DFT results

Within DFT-r2SCAN, Co8Ga3Mn4Sc [No. 221] is found to have a shear modulus G of 84 GPa and an E-modulus of 209 GPa.
Within r2SCAN+rVV10, Pr2BC [C2/m] is found to have a shear modulus G of 22.6 GPa, an E-modulus of 58.8 GPa, a Poisson's ratio σ of 0.30, a ρ of 5.64 g/cm³, an incompressibility K of 45.1 GPa and an A^U of 3.7.